r2SCAN meta-GGA run on CuCa2F6 (Cmce) finished: average on-site force constant of Ca = 140 N/m, average on-site force constant of Cu = 263 N/m, average on-site force constant of F = 106 N/m
r2SCAN+rVV10 run on CdI2-type magnesium iodide finished: average on-site force constant of Mg = 57 N/m, average on-site force constant of I = 57 N/m
r2SCAN meta-GGA run on Ba3Si6O9N4 (P3) finished: average on-site force constant of Ba = 95 N/m, average on-site force constant of Si = 670 N/m, average on-site force constant of O = 298 N/m, average on-site force constant of N = 454 N/m
r2SCAN+rVV10 run on Mg2SiSe4 (I-42m) finished: average on-site force constant of Mg = 96 N/m, average on-site force constant of Si = 258 N/m, average on-site force constant of Se = 132 N/m
r2SCAN+U run on WCrCoO6 (P42nm) finished: average on-site force constant of Co = 416 N/m, average on-site force constant of Cr = 349 N/m, average on-site force constant of W = 544 N/m, average on-site force constant of O = 261 N/m
r2SCAN meta-GGA run on Ta3SiC (Cmcm) finished: average on-site force constant of Ta = 267 N/m, average on-site force constant of Si = 234 N/m, average on-site force constant of C = 272 N/m
r2SCAN meta-GGA run on ZnSrOSe (P63mc) finished: average on-site force constant of Sr = 110 N/m, average on-site force constant of Zn = 126 N/m, average on-site force constant of O = 152 N/m, average on-site force constant of Se = 106 N/m
r2SCAN meta-GGA run on rhombohedral cesium lead fluoride finished: average on-site force constant of Cs = 30 N/m, average on-site force constant of Pb = 127 N/m, average on-site force constant of F = 43 N/m
r2SCAN meta-GGA run on Ga2Zn3CdAg2S8 (P1) finished: average on-site force constant of Ag = 50 N/m, average on-site force constant of Cd = 101 N/m, average on-site force constant of Zn = 101 N/m, average on-site force constant of Ga = 184 N/m, average on-site force constant of S = 148 N/m
r2SCAN meta-GGA run on Mg2V2O7 (magnesium pyrovanadate) (P-1) finished: average on-site force constant of Mg = 144 N/m, average on-site force constant of V = 754 N/m, average on-site force constant of O = 259 N/m
r2SCAN meta-GGA run on Y15LuO24 (C2) finished: average on-site force constant of Lu = 250 N/m, average on-site force constant of Y = 249 N/m, average on-site force constant of O = 165 N/m
r2SCAN meta-GGA run on BaZnF4 (barium zinc fluoride) (Cmc21) finished: average on-site force constant of Ba = 105 N/m, average on-site force constant of Zn = 183 N/m, average on-site force constant of F = 85 N/m